Computed values

* Cu2SSeTeZr (C2/m): DFT (r2SCAN) elastic constant C44 16.4 GPa, elastic constant C55 18.2 GPa, elastic constant C66 20.6 GPa, elastic constant C15 13.0 GPa, elastic constant C25 5.9 GPa, elastic constant C35 5.8 GPa
* GaIn2Zr3 (P4/mmm): PET-OMat-S (machine-learned potential) average volume per atom 21.1 Å³ per atom
* AlCrO4 (Cmmm): r²SCAN+U abs. cross section per particle volume (small sphere in water, 400–700 nm) 14 μm²/μm³, abs. cross section per particle volume (small sphere in water, 700–1350 nm) 8.9 μm²/μm³
* Al2Cu2Se3Te (C2), magnesium incorporated on the aluminum sublattice (Mg_Al): hybrid DFT (HSE06) (0/-) thermodynamic transition level above the valence band edge 0.08 eV, (0/-) thermodynamic transition level below the conduction band edge 2.01 eV
* Hf6Sn2B (P-62m): DFT (r2SCAN) plasma energy ħω_p 3.15 eV, Fermi velocity vF (rms) 4.26 ×10⁵ m/s, ρ0λ product 21.3 ×10⁻¹⁶ Ω m², plasma frequency along the direction where it is lowest 2.00 eV, plasma frequency along the direction where it is highest 4.67 eV, ρλ along the most favorable axis 9.86 ×10⁻¹⁶ Ω m²
* wurtzite-derived Mg2N3Sb: r²SCAN+rVV10 calculated smallest direct band-gap energy Eg,dir 1.97 eV
* BiCa3N (P63/mmc): hybrid DFT (HSE06) calculated energy gap 0.93 eV
* Ca4Hf4O11 (Pm): DFT (r2SCAN) (remark: signs depend on the cell's orientation) e31 -0.43 C m⁻², e32 -0.22 C m⁻², e33 -0.54 C m⁻², e35 -0.42 C m⁻²
* Pd2Cu3Zn3 (Pmmm): DFT (r2SCAN) ρλ figure of merit along the worst transport axis 11.5 ×10⁻¹⁶ Ω m²
* Cu2MgY2(100) surface (P4/mbm), 11.4 Å thick layer: PET-OMAD-S (machine-learned potential) surface energy γ 1.20 J/m2
* BBr6Y4 (C2/c): r²SCAN+rVV10 shortest Y–B bond length 2.51 angstrom, shortest Y–Br bond length 2.75 angstrom
* Sc4Rh2PdIn (R-3m): DFT (r2SCAN) density of electronic states at εF 0.54 per eV per atom
* Ga2Ni2Sr (I4/mmm): DFT (r2SCAN) formation energy per atom -0.40 eV per atom
* FeB-type YPt (Pnma): vdW-DF-cx a 6.944 angstrom, cell length b 4.481 angstrom, cell parameter along the c axis 5.528 angstrom
* Cr4PtRh3 (Pmma): DFT (r2SCAN) shortest Cr–Rh bond length 2.65 angstrom, shortest Cr–Pt bond length 2.67 angstrom
* Bi2F8Zn (C2/m): DFT (r2SCAN) elastic constant C46 12.1 GPa